compound & space group & functional & result \\
\hline
cubic caesium lead fluoride & Pm$\bar{3}$m, No. 221 & vdW-DF-cx & cell volume 115.0 Å³; number of atoms in the cell 5 \\
HgZnTe$_2$ & R3m, No. 160 & DFT-LDA & cell volume (hexagonal axes) 709.1 Å³; number of formula units Z 6 \\
Ti3Ta2Ru5 & P2/m & BLYP & cell volume 158.0 Å³; number of formula units Z 1; volume per atom 15.80 Å³ \\
BaPt2Sb2 & C2/m & r2SCAN+rVV10 & cell volume (20 atoms) 479.8 Å³; volume per atom 23.99 Å³ \\
LiZnNO$_4$ & I$\bar{4}$, No. 82 & r2SCAN meta-GGA & cell volume 145.0 Å³; number of formula units Z 2 \\
Y$_3$GaC & Pm$\bar{3}$m, No. 221 & DFT (PBEsol) & cell volume (Z = 1) 111.0 Å³ \\
γ-Cu$_3$Sn & Fm$\bar{3}$m, No. 225 & r2SCAN meta-GGA & cell volume (16 atoms) 225.0 Å³; volume per atom 14.06 Å³ \\
Ba$_2$IrN$_6$ & Fm$\bar{3}$m, No. 225 & MS-PBEl & cell volume 554.0 Å³; number of formula units Z 4 \\
B2 NiZn & - & PET-OMat-S (machine-learned potential) & cell volume 24.04 Å³; number of formula units Z 1 \\
AgIrF7 & C2/m & r2SCAN meta-GGA & cell volume (Z = 4) 660.6 Å³ \\
copper(II) hydroxyfluoride & P2$_1$/c, No. 14 & r2SCAN meta-GGA & cell volume 144.3 Å³; number of formula units Z 4 \\
Pd$_2$NiAu & P4/mmm, No. 123 & MACE-MPA-0 (machine-learned potential) & cell volume (4 atoms) 60.16 Å³ \\
NiRhSb$_6$ & C2/m, No. 12 & r2SCAN meta-GGA & cell volume (32 atoms) 792.6 Å³ \\
Cd$_2$Ga$_8$P$_8$SeS & Pm, No. 6 & DFT (PBEsol) & cell volume (20 atoms) 422.9 Å³ \\
ZrTaCo & Fmmm, No. 69 & r2SCAN meta-GGA & cell volume (24 atoms) 397.0 Å³ \\
fluorite-type Al$_2$Cu & - & r2SCAN meta-GGA & cell volume 188.4 Å³; number of atoms in the cell 12 \\
YInV$_2$O$_8$ & I$\bar{4}$m2, No. 119 & r2SCAN+D3(BJ)-ATM & cell volume 304.6 Å³; number of atoms in the cell 24 \\
Au$_2$InBS$_4$ & I$\bar{4}$, No. 82 & PET-OMat-S (machine-learned potential) & cell volume (Z = 2) 324.3 Å³ \\
TiVTe$_4$ & P2/m, No. 10 & PBE+D3(BJ) & cell volume (Z = 1) 146.4 Å³; volume per atom 24.39 Å³ \\
Li$_2$CdSnTe$_4$ & I$\bar{4}$, No. 82 & HSE06+D3 & cell volume (Z = 2) 491.7 Å³ \\
Sr$_2$Sb$_2$O$_2$Se$_3$ & C2/m, No. 12 & r2SCAN meta-GGA & cell volume 431.3 Å³; number of formula units Z 2 \\
ZrCo$_2$Al & Pm$\bar{3}$m, No. 221 & MACE-MPA-0 (machine-learned potential) & cell volume 223.2 Å³; number of atoms in the cell 16 \\
Ca3GeP & Pm-3m & r2SCAN meta-GGA & cell volume (5 atoms) 154.7 Å³; volume per atom 30.93 Å³ \\
GaPSSe$_3$ & P1, No. 1 & PET-MAD-S 1.6 (machine-learned potential) & cell volume (Z = 1) 154.7 Å³; volume per atom 25.78 Å³ \\
Sn$_2$CGe & P3m1, No. 156 & DFT (PBEsol) & cell volume 89.32 Å³; number of formula units Z 1 \\
chromium diarsenide & P$\bar{6}$m2, No. 187 & r2SCAN meta-GGA & cell volume (3 atoms) 51.43 Å³ \\
Cd$_2$ZnTe$_3$ & P3m1, No. 156 & Stillinger-Weber (force field) & cell volume 191.7 Å³; number of atoms in the cell 6 \\
KRhS$_2$ & P$\bar{3}$m1, No. 164 & r2SCAN meta-GGA & cell volume (Z = 1) 80.90 Å³ \\
Co3ZnN & Pm-3m & r2SCAN meta-GGA & cell volume (5 atoms) 51.45 Å³ \\
NaLa$_4$Pd$_{15}$ & R$\bar{3}$m, No. 166 & r2SCAN meta-GGA & cell volume (hexagonal axes, 240 atoms) 4330 Å³ \\
YPd$_2$Au$_6$ & C2/m, No. 12 & r2SCAN meta-GGA & cell volume 320.2 Å³; number of atoms in the cell 18 \\
CuGa$_3$O$_5$ & P2$_1$, No. 4 & r2SCAN meta-GGA & cell volume 389.9 Å³; number of atoms in the cell 36 \\